Calculated properties

Cd2SnSeTe2 [Immm] was studied in PBEsol, where its unit cell volume (Z = 2) equals 319.2 Å³.
Within MACE-MPA-0 (machine-learned potential), AuSbSe2 [C2/m] (remark: doubtful: it relaxed to a cell whose proportions differ from the given one's by over 8%) is found to have a unit cell volume (Z = 2) of 200.5 Å³.
orthorhombic Bi2 Sr1 [Cmcm] was studied in BLYP, where its unit cell volume equals 449.6 Å³ and its number of atoms in the cell equals 12.
Within r2SCAN, trigonal Mg1 S3 Sr2 [P-3m1] is found to have a unit cell volume (6 atoms) of 144.1 Å³.
Within r2SCAN, tetragonal Co3 Fe1 Mn6 [P4/nmm] is found to have a unit cell volume (Z = 2) of 253.2 Å³.
tetragonal Nb1 O6 Pb2 Sc1 [P4/mmm] was studied in PBEsol, where its unit cell volume equals 132.3 Å³, its number of formula units Z equals 1 and its volume per atom equals 13.23 Å³.
tetragonal Ta5 Ti2 W1 [P-4m2] was studied in HSE06, where its unit cell volume (8 atoms) equals 141.1 Å³.
Within PBE+U, orthorhombic Mn1 O5 Sn2 [Cmcm] is found to have a unit cell volume (32 atoms) of 449.9 Å³.
Within r2SCAN+D3(BJ), Ga2TeSe [P3m1] is found to have a unit cell volume of 218.5 Å³ and a number of formula units Z of 2.
Within r2SCAN, monoclinic O5 Pb1 Ti2 [C2] is found to have a unit cell volume of 592.8 Å³ and a number of atoms in the cell of 48.
Within MS0, Ca4PI5 [C2/m] is found to have a unit cell volume (20 atoms) of 738.5 Å³ and a volume per atom of 36.92 Å³.
Within HSE06, rhombohedral ordered Sn$_{1.5}$Si$_{0.5}$C$_3$ [R3m] is found to have a unit cell volume (hexagonal axes, 30 atoms) of 388.2 Å³ and a volume per atom of 12.94 Å³.
C6H7N3 [P21/c] was studied in r2SCAN+rVV10, where its unit cell volume equals 616.3 Å³, its number of atoms in the cell equals 64 and its volume per atom equals 9.630 Å³.
cubic Cr2 Rh1 [Fd-3m] was studied in HSE06, where its unit cell volume (24 atoms) equals 286.2 Å³.
tetragonal Co2 Ge2 Zr1 [I4/mmm] was studied in HSE03, where its unit cell volume equals 142.4 Å³, its number of atoms in the cell equals 10 and its volume per atom equals 14.24 Å³.
Within r2SCAN, Ga4NbO8 [C2/m] is found to have a unit cell volume of 298.7 Å³ and a number of atoms in the cell of 26.